Calculated properties

At the r2SCAN+rVV10 level, a titanium(0001) contact to ML platinum ditelluride (remark: the sheet didn't stay whole) shows a unrelaxed work of separation of 2.25 J/m², a spacing of 2.38 Å, a work function of the contact of 4.67 eV and a change of vacuum level on adding the sheet of 0.00271 eV. At the r2SCAN+rVV10 level, a cobalt(10-10) contact to ML MoSi2N4 shows a unrelaxed work of separation of 0.588 J/m², a spacing of 2.458 Å, a work function of the contact of 4.878 eV and a change of vacuum level on adding the sheet of -1.338 eV.